Q: What does r2SCAN meta-GGA give for ScAlO3 (P21/m) (+3% biaxial strain in the (100) plane)?
A: The first-shell O bond distance (max.) is 2.194 Å and the ε⊥ (normal to the (100) plane) is -3.098 %.